Simulation summary

LAK predicts that a neutral O interstitial in In2GaP3 in Pmn21 (24-atom cell, from the pure elements) (remark: doubtful: it includes the strain energy of another functional's geometry) has a formation energy of -1.47 eV.
When unstrained F6 Mn1 Zn1 (LiSbF6 type, R-3) is measured, the saturation moment per atom is 0.359 μB (4.2 K, magnetization vs 1/H). r2SCAN+rVV10 predicts that F6 Mn1 Zn1 in R-3, #148 (at the lattice parameters of ZnIrF6) has a magnetic moment of 0.38 μB/atom.
GAM predicts that an As-for-S substitution (As_S) in a sheet of Nb1 S2 (1-in-24 replacement) has a density of states within about 0.4 eV of the Fermi level of 0.375 states/eV per atom.
r2SCAN+rVV10 gives C17H21N in P-1 an elastic constant (C24) of -1.6 GPa, an elastic constant (C25) of -0.5 GPa, an elastic constant (C26) of -4.1 GPa, an elastic constant (C34) of 4.4 GPa, an elastic constant (C35) of 1.8 GPa and an elastic constant (C36) of -0.6 GPa.
RPBE against the same mixture gives Nb1 P1 S1 in Immm, #71 (compare: mixture) an energy in RPBE above the mixture of its competing phases of 76 meV per atom.
DFT-r2SCAN gives ordered In0.4Al0.6N in R-3m, #166 a volume of 10.0 Å³/atom.
DD-RSH-CAM predicts that interstitial Se (Se_i) in chalcopyrite CuGaSe2 in I-42d, #122 has a zero phonon line (electron capture at charge +1) of 1.46 eV and a mean phonon energy (electron capture at charge +1) of 20 meV.
DFT-r2SCAN predicts that Ti2MnRh2CuAl2 in P-4m2 has a bulk modulus of 193 GPa.
DFT-r2SCAN gives Mo1 N2 in P-6m2, #187 (evaluated at temperature T = 600 K) a frequency below which heat is carried in 100 nm grains (50%) of 210 cm-1 and a frequency below which heat is carried in 100 nm grains (90%) of 313 cm-1.
DFT-r2SCAN gives Pd1 Pt3 Sb8 in R-3, #148 a colour CIELAB (L*) of 81, a colour CIELAB (a*) of 0.00, a colour CIELAB (b*) of -1 and a colour CIELAB (C*) of 1.
r2SCAN+U gives Bi1 Mn1 O5 V1 in P-1, #2 an elastic constant (C11) of 96.7 GPa, an elastic constant (C12) of 48.6 GPa, an elastic constant (C13) of 37.6 GPa, an elastic constant (C22) of 132 GPa, an elastic constant (C23) of 35.0 GPa and an elastic constant (C33) of 98.3 GPa.
r2SCAN+rVV10 predicts that Sr2ZnAsP in Cmc21 (at 600 K) has a median speed (heat carriers along the best direction) of 2.1 km/s and a median lifetime (heat carriers along the best direction) of 3.5 ps.
DFT-r2SCAN gives CeFe4As12 in Im-3 a formation energy of -0.34 eV/atom.
DFT-r2SCAN predicts that SrLaCuSi3 in Fmmm has a nearest neighbours (Cu–Si) of 2.31 Å, a nearest neighbours (La–Si) of 3.25 Å and a nearest neighbours (Sr–Si) of 3.29 Å.
DFT-HSE06 predicts that a random alloy of BaNi0.5Co0.5O3 in P63/mmc, #194 has a calculated band gap of 2.83 eV.
DFT-r2SCAN gives Ba8Bi4O17 in P1 a mean Bader basin volume (Ba) of 24.9 Å³, a mean Bader basin volume (Bi) of 14.7 Å³ and a mean Bader basin volume (O) of 16.0 Å³.